DFT results

We ran r2SCAN+SOC on stannite copper magnesium tin selenide (remark: The undoped crystal's own electrons and holes change the coefficient by 10 μV/K or more up to 10¹⁸ per cm³ at 300 K, up to 10¹⁹ at 600 K and up to 10²⁰ at 900 K, and the second set's often at heavier doping and lower temperature too. Those values, of which some even have their sign reversed, hang on the gap, and on giving electrons and holes the same relaxation time. r2SCAN usually makes a gap too narrow. HSE06 gives these bands a gap of 0.91 eV) and found that its undoped Seebeck coefficient (a, 300 K) is -249 μV/K, its undoped Seebeck coefficient (a, 600 K) is -112 μV/K, its undoped Seebeck coefficient (a, 900 K) is -74 μV/K, its undoped Seebeck coefficient (c, 300 K) is -278 μV/K, its undoped Seebeck coefficient (c, 600 K) is -140 μV/K and its undoped Seebeck coefficient (c, 900 K) is -98 μV/K.
When CdZnSi2As4 (space group I-4) is calculated with r2SCAN+SOC, the undoped Seebeck coefficient (900 K) is -356 μV/K.
We ran HSE06+SOC on ZrGeTeSe3 (space group Cmc2_1) and found that its undoped Seebeck coefficient (600 K) is 22 μV/K and its undoped Seebeck coefficient (900 K) is 24 μV/K.
When monoclinic Cu2SiS3 (space group Cc) is calculated with r2SCAN+SOC (remark: The undoped crystal's own electrons and holes change the coefficient by 10 μV/K or more up to 10¹⁹ per cm³ at 900 K, and the second set's often at heavier doping and lower temperature too. Those values hang on the gap, and on giving electrons and holes the same relaxation time. r2SCAN usually makes a gap too narrow. HSE06 gives these bands a gap of 1.75 eV), the undoped Seebeck coefficient (best conducting, 600 K) is -431 μV/K, the undoped Seebeck coefficient (best conducting, 900 K) is -412 μV/K, the undoped Seebeck coefficient (second, 600 K) is -257 μV/K, the undoped Seebeck coefficient (second, 900 K) is -64 μV/K, the undoped Seebeck coefficient (third, 600 K) is 487 μV/K and the undoped Seebeck coefficient (third, 900 K) is 427 μV/K.
We ran HSE06+SOC on Sr4Bi2O (space group P2_1/m) and found that its undoped Seebeck coefficient (best conducting, 300 K) is -58 μV/K, its undoped Seebeck coefficient (best conducting, 600 K) is -111 μV/K, its undoped Seebeck coefficient (best conducting, 900 K) is -142 μV/K, its undoped Seebeck coefficient (second, 300 K) is -208 μV/K, its undoped Seebeck coefficient (second, 600 K) is -170 μV/K and its undoped Seebeck coefficient (second, 900 K) is -148 μV/K.
When CdSbP (space group C2) is calculated with HSE06+SOC, the undoped Seebeck coefficient (600 K) is 104 μV/K and the undoped Seebeck coefficient (900 K) is 30 μV/K.
When Ba2Cu2ZrS5 (space group C2/m) is calculated with r2SCAN+SOC (remark: The undoped crystal's own electrons and holes change the coefficient by 10 μV/K or more up to 10¹⁹ per cm³ at 600 K and up to 10²⁰ at 900 K, and the second set's often at heavier doping and lower temperature too. Those values, of which some even have their sign reversed, hang on the gap, and on giving electrons and holes the same relaxation time. r2SCAN usually makes a gap too narrow. HSE06 gives these bands a gap of 0.95 eV), the undoped Seebeck coefficient (best conducting, 300 K) is -135 μV/K, the undoped Seebeck coefficient (best conducting, 600 K) is -172 μV/K, the undoped Seebeck coefficient (best conducting, 900 K) is -165 μV/K, the undoped Seebeck coefficient (second, 300 K) is -180 μV/K, the undoped Seebeck coefficient (second, 600 K) is 40 μV/K and the undoped Seebeck coefficient (second, 900 K) is 140 μV/K.
When Cd2ZnO3 (space group Imm2) is calculated with HSE06+SOC, the undoped Seebeck coefficient (900 K) is -523 μV/K.
When chromium diphosphide (CrP2) (space group C2/m) is calculated with r2SCAN+SOC (remark: The undoped crystal's own electrons and holes change the coefficient by 10 μV/K or more up to 10²¹ per cm³ at 300 K, up to 10²¹ at 600 K and up to 10²¹ at 900 K, and the second set's often at heavier doping and lower temperature too. Those values hang on the overlap, and on giving electrons and holes the same relaxation time. r2SCAN can close a real gap. HSE06 gives these bands no gap), the undoped Seebeck coefficient (best conducting, 300 K) is 14 μV/K, the undoped Seebeck coefficient (best conducting, 600 K) is 24 μV/K, the undoped Seebeck coefficient (best conducting, 900 K) is 25 μV/K, the undoped Seebeck coefficient (second, 300 K) is -4 μV/K, the undoped Seebeck coefficient (second, 600 K) is -9 μV/K and the undoped Seebeck coefficient (second, 900 K) is -13 μV/K.
When BiTeSe (space group C2/m) is calculated with r2SCAN+SOC (remark: The undoped crystal's own electrons and holes change the coefficient by 10 μV/K or more up to 10¹⁹ per cm³ at 300 K, up to 10²⁰ at 600 K and up to 10²⁰ at 900 K, and the second set's often at heavier doping and lower temperature too. Those values, of which some even have their sign reversed, hang on the gap, and on giving electrons and holes the same relaxation time. r2SCAN usually makes a gap too narrow. HSE06 gives these bands a gap of 0.04 eV), the undoped Seebeck coefficient (best conducting, 300 K) is 179 μV/K, the undoped Seebeck coefficient (best conducting, 600 K) is -170 μV/K, the undoped Seebeck coefficient (best conducting, 900 K) is -173 μV/K, the undoped Seebeck coefficient (second, 300 K) is -94 μV/K, the undoped Seebeck coefficient (second, 600 K) is 179 μV/K and the undoped Seebeck coefficient (second, 900 K) is 145 μV/K.
When Y2CH2 (space group P-3m1) is calculated with HSE06+SOC, the undoped Seebeck coefficient (a, 300 K) is -28 μV/K, the undoped Seebeck coefficient (a, 600 K) is -29 μV/K, the undoped Seebeck coefficient (a, 900 K) is -27 μV/K, the undoped Seebeck coefficient (c, 300 K) is -38 μV/K, the undoped Seebeck coefficient (c, 600 K) is -47 μV/K and the undoped Seebeck coefficient (c, 900 K) is -50 μV/K.
We ran r2SCAN+SOC on Hg3TeSe2 (space group Cc) (remark: The undoped crystal's own electrons and holes change the coefficient by 10 μV/K or more up to 10¹⁹ per cm³ at 300 K, up to 10²⁰ at 600 K and up to 10²⁰ at 900 K, and the second set's often at heavier doping and lower temperature too. Those values, of which some even have their sign reversed, hang on the gap, and on giving electrons and holes the same relaxation time. r2SCAN can close a real gap. HSE06 gives these bands a gap of 0.01 eV) and found that its undoped Seebeck coefficient (300 K) is -54 μV/K, its undoped Seebeck coefficient (600 K) is -50 μV/K and its undoped Seebeck coefficient (900 K) is -44 μV/K.
We ran HSE06+SOC on SiAs2Te4 (space group R-3m) and found that its undoped Seebeck coefficient (c, 600 K) is 99 μV/K.
We ran HSE06+SOC on Ba3Si2P4 (space group C2/c) and found that its undoped Seebeck coefficient (600 K) is -586 μV/K and its undoped Seebeck coefficient (900 K) is -459 μV/K.
We ran HSE06+SOC on Rh3InPbS2 (space group R-3m) and found that its undoped Seebeck coefficient (300 K) is -18 μV/K, its undoped Seebeck coefficient (600 K) is -20 μV/K and its undoped Seebeck coefficient (900 K) is -15 μV/K.
We ran r2SCAN+SOC on MgSc2HfN4 (space group P2/m) (remark: The undoped crystal's own electrons and holes change the coefficient by 10 μV/K or more up to 10¹⁸ per cm³ at 300 K, up to 10²⁰ at 600 K and up to 10²⁰ at 900 K, and the second set's often at heavier doping and lower temperature too. Those values, of which some even have their sign reversed, hang on the gap, and on giving electrons and holes the same relaxation time. r2SCAN usually makes a gap too narrow. HSE06 gives these bands a gap of 0.72 eV) and found that its undoped Seebeck coefficient (best conducting, 300 K) is -237 μV/K, its undoped Seebeck coefficient (best conducting, 600 K) is -168 μV/K, its undoped Seebeck coefficient (best conducting, 900 K) is -143 μV/K, its undoped Seebeck coefficient (second, 300 K) is -253 μV/K, its undoped Seebeck coefficient (second, 600 K) is -169 μV/K and its undoped Seebeck coefficient (second, 900 K) is -145 μV/K.
When HgCd4Se5 (space group R3m) is calculated with HSE06+SOC, the undoped Seebeck coefficient (a, 600 K) is -534 μV/K, the undoped Seebeck coefficient (a, 900 K) is -376 μV/K, the undoped Seebeck coefficient (c, 600 K) is -744 μV/K and the undoped Seebeck coefficient (c, 900 K) is -500 μV/K.
When BiTeSe3 (space group P21/m) is calculated with HSE06+SOC, the undoped Seebeck coefficient (best conducting, 300 K) is 2 μV/K, the undoped Seebeck coefficient (best conducting, 600 K) is 3 μV/K, the undoped Seebeck coefficient (best conducting, 900 K) is 1 μV/K, the undoped Seebeck coefficient (second, 300 K) is -7 μV/K, the undoped Seebeck coefficient (second, 600 K) is -9 μV/K and the undoped Seebeck coefficient (second, 900 K) is -9 μV/K.
We ran HSE06+SOC on Zr2Ru3Sb2 (space group R3m) and found that its undoped Seebeck coefficient (a, 900 K) is 563 μV/K and its undoped Seebeck coefficient (c, 900 K) is 464 μV/K.
We ran r2SCAN+SOC on hP12-tungsten diboride (remark: The undoped crystal's own electrons and holes change the coefficient by 10 μV/K or more up to 10²¹ per cm³ at 300 K, up to 10²¹ at 600 K and up to 10²¹ at 900 K, and the second set's often at heavier doping and lower temperature too. Those values, of which some even have their sign reversed, hang on the overlap, and on giving electrons and holes the same relaxation time. r2SCAN can close a real gap) and found that its undoped Seebeck coefficient (a, 300 K) is -3 μV/K, its undoped Seebeck coefficient (a, 600 K) is -4 μV/K, its undoped Seebeck coefficient (a, 900 K) is -5 μV/K and its undoped Seebeck coefficient (c, 900 K) is -9 μV/K.
When defect chalcopyrite HgGa2Se4 (space group I-4) is calculated with HSE06+SOC, the undoped Seebeck coefficient (900 K) is -728 μV/K.
We ran r2SCAN+SOC on Ag2GeP2 (space group I-42d) (remark: The undoped crystal's own electrons and holes change the coefficient by 10 μV/K or more up to 10¹⁹ per cm³ at 300 K, up to 10¹⁹ at 600 K and up to 10²⁰ at 900 K, and the second set's often at heavier doping and lower temperature too. Those values, of which some even have their sign reversed, hang on the overlap, and on giving electrons and holes the same relaxation time. r2SCAN can close a real gap. HSE06 gives these bands a gap of 0.19 eV) and found that its undoped Seebeck coefficient (a, 300 K) is -84 μV/K, its undoped Seebeck coefficient (a, 600 K) is -86 μV/K, its undoped Seebeck coefficient (a, 900 K) is -83 μV/K, its undoped Seebeck coefficient (c, 300 K) is 114 μV/K, its undoped Seebeck coefficient (c, 600 K) is 120 μV/K and its undoped Seebeck coefficient (c, 900 K) is 114 μV/K.
When CuPtPS2 (space group Cmc21) is calculated with HSE06+SOC, the undoped Seebeck coefficient (a, 600 K) is 187 μV/K, the undoped Seebeck coefficient (a, 900 K) is 116 μV/K, the undoped Seebeck coefficient (b, 600 K) is 19 μV/K, the undoped Seebeck coefficient (b, 900 K) is 35 μV/K, the undoped Seebeck coefficient (c, 600 K) is -150 μV/K and the undoped Seebeck coefficient (c, 900 K) is -88 μV/K.
When Cd3BeO4 (space group Pmn2_1) is calculated with r2SCAN+SOC (remark: The undoped crystal's own electrons and holes change the coefficient by 10 μV/K or more up to 10¹⁹ per cm³ at 900 K, and the second set's often at heavier doping and lower temperature too. Those values, of which some even have their sign reversed, hang on the gap, and on giving electrons and holes the same relaxation time. r2SCAN usually makes a gap too narrow. HSE06 gives these bands a gap of 1.84 eV), the undoped Seebeck coefficient (a, 600 K) is -567 μV/K, the undoped Seebeck coefficient (a, 900 K) is -406 μV/K, the undoped Seebeck coefficient (b, 600 K) is -632 μV/K, the undoped Seebeck coefficient (b, 900 K) is -427 μV/K, the undoped Seebeck coefficient (c, 600 K) is -667 μV/K and the undoped Seebeck coefficient (c, 900 K) is -447 μV/K.
When AlSiSe (space group R-3m) is calculated with HSE06+SOC, the undoped Seebeck coefficient (a, 900 K) is -416 μV/K and the undoped Seebeck coefficient (c, 900 K) is 445 μV/K.
We ran HSE06+SOC on La3WN5 (space group I4/mcm) and found that its undoped Seebeck coefficient (a, 900 K) is 371 μV/K and its undoped Seebeck coefficient (c, 900 K) is -327 μV/K.
We ran HSE06+SOC on BiCuO2 (space group P2_1/m) and found that its undoped Seebeck coefficient (best conducting, 900 K) is -827 μV/K, its undoped Seebeck coefficient (second, 900 K) is -377 μV/K and its undoped Seebeck coefficient (third, 900 K) is -637 μV/K.
When CoAuSe2 (space group R-3m) is calculated with HSE06+SOC, the undoped Seebeck coefficient (300 K) is -35 μV/K, the undoped Seebeck coefficient (600 K) is -69 μV/K and the undoped Seebeck coefficient (900 K) is -81 μV/K.
We ran r2SCAN+SOC on BiCuPtS3 (space group P2_12_12_1) (remark: The undoped crystal's own electrons and holes change the coefficient by 10 μV/K or more up to 10¹⁹ per cm³ at 600 K and up to 10²⁰ at 900 K, and the second set's often at heavier doping and lower temperature too. Those values, of which some even have their sign reversed, hang on the gap, and on giving electrons and holes the same relaxation time. r2SCAN usually makes a gap too narrow) and found that its undoped Seebeck coefficient (300 K) is -206 μV/K, its undoped Seebeck coefficient (600 K) is -96 μV/K and its undoped Seebeck coefficient (900 K) is -56 μV/K.
When IrSiTe (space group P21/c) is calculated with HSE06+SOC, the undoped Seebeck coefficient (best conducting, 900 K) is 572 μV/K, the undoped Seebeck coefficient (second, 900 K) is 314 μV/K and the undoped Seebeck coefficient (third, 900 K) is -139 μV/K.
We ran HSE06+SOC on marcasite-type ruthenium ditelluride and found that its undoped Seebeck coefficient (600 K) is 302 μV/K and its undoped Seebeck coefficient (900 K) is 156 μV/K.
When Ca2W3O8 (space group Cm) is calculated with r2SCAN+U+SOC, the undoped Seebeck coefficient (best conducting, 900 K) is 120 μV/K, the undoped Seebeck coefficient (second, 900 K) is 564 μV/K and the undoped Seebeck coefficient (third, 900 K) is -545 μV/K.